r²SCAN predicts that Co4Pt in I4/m has a position of the highest-frequency peak in the cobalt NQR spectrum of 1.39 MHz. r2SCAN+U predicts that O6Ra2ScU in Fm-3m, cubic has a position of the highest-frequency peak in the oxygen NQR spectrum of 0.006 MHz. r2SCAN+rVV10 gives Cl6GeMgRb2 in Fm-3m, cubic a position of the highest-frequency peak in the chlorine NQR spectrum of 9.69 MHz.